[r²SCAN with spin–orbit coupling] Zn3TeO6 (space group C2/c): bandgap (r2SCAN, SOC included) = 1.96 eV